First-principles data

Ca₃WO₆ in P2₁/c, monoclinic, electrons as charge carriers
functional: r2SCAN+SOC
Seebeck coefficient at 300 K and a carrier concentration of 1e+18 cm⁻³: -553 μV/K
Seebeck coefficient at 300 K and a carrier concentration of 1e+19 cm⁻³: -358 μV/K
Seebeck coefficient at 300 K and a carrier concentration of 1e+20 cm⁻³: -186 μV/K
Seebeck coefficient at 300 K and a carrier concentration of 1e+21 cm⁻³: -89 μV/K

monoclinic wolframite-type CuWO₄, (010) face, 11.0 Å thin film
functional: PBEsol
remark: not the ground state; doubtful: two programs disagree under PBEsol
total magnetic moment per atom: 0.16 μB per atom

La₃CuAl₃Ge₂ in P6̄2m, hexagonal
functional: PBEsol
heat of formation: -0.63 eV/atom

amorphous Ge20Sb15Te37Se28
functional: r2SCAN+rVV10
remark: a learned potential made the glass; this method failed its lab check; its conductivities tend to be low
κ_AF(300 K): 0.137 W m⁻¹ K⁻¹
α(300 K): 0.112 mm²/s

LaFI₂ in P6₃/mmc, hexagonal, nanosheet, 4-layer
functional: HSE06+D3
energy of cleavage: 0.15 J/m²

Zr₂Ta₂Rh in I4/mmm, tetragonal
functional: r2SCAN
electric field gradient V_zz at Zr: -1.43 ×10²¹ V/m²
asymmetry parameter of the electric field gradient at Zr: 0.00
Zr quadrupolar coupling magnitude: 6.10 MHz
highest ν_NQR(Zr): 1.83 MHz
electric field gradient V_zz at Ta: 20.6 ×10²¹ V/m²
asymmetry parameter of the electric field gradient at Ta: 0.00

GdZnAlGe₂ in P3m1, trigonal
functional: HSE06
theoretical band gap: 0.00 eV

CsGdCr₂O₈ in P3̄m1, trigonal
functional: r2SCAN
Gd quadrupolar coupling magnitude: 266 MHz
highest ν_NQR(Gd): 133 MHz
electric field gradient V_zz at Cr: -0.47 ×10²¹ V/m²
asymmetry parameter of the electric field gradient at Cr: 0.00
Cr quadrupolar coupling magnitude: 1.69 MHz
highest ν_NQR(Cr): 0.847 MHz

TiWS2Te2 in P-6m2, +2% uniaxial strain along [11-20]
functional: rVV10
atomic volume: 22.9 Å^3/atom

glassy Y₀.₉Hf₀.₁O₁.₅₅
functional: r2SCAN+rVV10
remark: a learned potential made the glass
mean Born effective charge of hafnium: 4.76 e
mean Born effective charge of oxygen: -2.45 e
mean Born effective charge of yttrium: 3.69 e

Ti₁₃O₂₂ in P1̄, triclinic
functional: HSE06
magnitude of the largest Ti magnetic moment within atomic spheres: 0.68 μ_B

Hf₄Mo in C2/m, monoclinic
functional: r2SCAN
DOS near E_F (about ±0.2 eV): 0.973 states/eV per atom
ΔE relative to R3̄m: 15.06 meV atom⁻¹

t-ZrO₂(001)/cubic GeTe(110), coincidence cell 3
functional: r2SCAN+rVV10
ideal work of separation (W_sep): 0.428 J/m²
minimum distance across the interface d_min: 2.04 Å
interface dipole: -0.273 eV

alpha-AuO₂F₆, pressurized to 1 GPa
functional: B3LYP
highest spin moment of any atom: 0.326 μ_B

Sr₄GaTaO₈ in Cmmm, orthorhombic
functional: r2SCAN shifted to the HSE06 gap
absorption threshold for vertical transitions at α = 1 μm⁻¹: 5.52 eV
theoretical onset–gap separation (E_onset − E_gap): 0.35 eV
absorption threshold for vertical transitions at α = 10 μm⁻¹: 5.69 eV
direct contribution to the absorption coefficient at 589 nm: 0.00 per μm
ideal solar conversion efficiency of a 0.5 micron thick PV cell without phonon-assisted absorption: 0.0 %

YTa₇O₁₉ in P6̄c2, hexagonal
functional: r2SCAN
D_calc: 8.29 g/cm³
formation energy ΔE_cp relative to the most competing phases: -4 meV atom⁻¹
E_coh: 7.41 eV/atom

MgZnSSe in Pmm2, at 1 GPa
functional: PET-MAD-S 1.6 (machine-learned potential)
average lattice thermal conductivity at 300 K: 18.06 W m⁻¹ K⁻¹
average κ_L at 300 K (isotopically pure): 19.27 W m⁻¹ K⁻¹

UAsS in P4/nmm
functional: r2SCAN
6d-projected electron count per U site in the occupied bands: 2.3
5f-projected electron count per U site in the occupied bands: 3.0
band center ε_5f − E_F of occupied U states: -0.64 eV
4s-projected electron count per As site in the occupied bands: 1.6
band center ε_4s − E_F of occupied As states: -10.92 eV
4p-projected electron count per As site in the occupied bands: 3.3

Fe₃Co₄Ge in P4/mmm, tetragonal
functional: r2SCAN
site-resolved magnetic moment (Co): 1.78 μ_B

WRuIr2 in Ama2
functional: r2SCAN
worst-axis resistivity scaling figure of merit ρ_0 × λ: 14.5 ×10⁻¹⁶ Ω m²

KIn₄Br₅ in I4/m, tetragonal
functional: r2SCAN+rVV10
formation energy relative to the convex hull: 61 meV atom⁻¹
E_coh: 2.82 eV/atom
D_calc: 4.24 g/cm³

Mn₄Ni₇Ge₆ in Im3̄m, cubic
functional: r2SCAN
heat of formation: -0.29 eV/atom

LaScAu4Al2 in R-3m
functional: r2SCAN
shortest Au–Al distance: 2.71 Å
shortest Sc–Au distance: 2.78 Å
shortest La–Au distance: 3.15 Å

Zr₅ZnAl₄ in P4/mmm, tetragonal
functional: r2SCAN
interband contribution to ε_2 at 3 eV: 15
interband contribution to ε_2 at 5 eV: 9.3